First-principles data

1. K2Li4UO6 in No. 164: DFT-r2SCAN (remark: has imaginary modes) electronic permittivity 3.08, refractive index 1.75, birefringence 0.027, reflectance below the gap 0.075, electronic polarisability 17.2 Å³ per formula unit, highest polar longitudinal frequency 716 cm-1
2. La2AgInS5 in Cmc21: DFT-HSE06 electronic permittivity 7.06, refractive index 2.66, birefringence 0.045, reflectance below the gap 0.205, electronic polarisability 32.6 Å³ per formula unit
3. CsAlBr4 in No. 62: r2SCAN and r2SCAN+rVV10 (remark: has imaginary modes) electronic permittivity 2.76, refractive index 1.66, birefringence 0.006, reflectance below the gap 0.062, electronic polarisability 19.3 Å³ per formula unit, highest polar longitudinal frequency 438 cm-1
4. Ca2GaSbO6 in No. 14: DFT-r2SCAN electronic permittivity 3.92, ionic permittivity 12.0, refractive index 1.98, birefringence 0.010, reflectance below the gap 0.108, electronic polarisability 13.5 Å³ per formula unit